Calculated properties

| formula | space group | system | method | remark | result |
|---|---|---|---|---|---|
| orthorhombic Ba1 Cr2 O4 | Pmmn, No. 59 | temperature: 300, mass of: Ba, mass: 40.0 | Boltzmann equation in the hybrid HSE06, with Ba's mass set to 40 | without scattering by spins | lattice thermal conductivity along the b axis at 300 K from the Boltzmann transport equation in HSE06 with the atomic mass of one element changed 8.73 W/m-K; lattice thermal conductivity along the c axis at 300 K (BTE, HSE06) with the atomic mass of one element altered 23.44 W/m-K |
| CuCr2O4 | I41/amd | temperature: 300, grain: 20, mass of: Cu, mass: 24.0 | Boltzmann equation in the hybrid HSE06, with Cu's mass set to 24 | without scattering by spins | lattice thermal conductivity along the b axis at 300 K from the Boltzmann transport equation in HSE06 with the atomic mass of one element changed 10.60 W/m-K; lattice thermal conductivity along the c axis at 300 K (BTE, HSE06) with the atomic mass of one element altered 7.66 W/m-K; HSE06 mean phonon thermal conductivity κ$_{ph}$ from the Boltzmann transport equation for 20 nm grains at 300 K with the mass of one atomic species altered 3.78 W/m-K |